Calculated properties

When La3Co7Cu2 (R-3m) is calculated with r²SCAN, the net magnetization is 0.00 Bohr magnetons per atom.

We ran r2SCAN+rVV10 on CdZnSeS (R3m) and found that its net magnetization is 0.00 Bohr magnetons per atom.

We ran r²SCAN on Ti6RuSn2 (P-62m) and found that its net magnetization is 0.00 Bohr magnetons per atom.

When La12Ni6Ru (Im-3) is calculated with r²SCAN, the net magnetization is 0.00 Bohr magnetons per atom.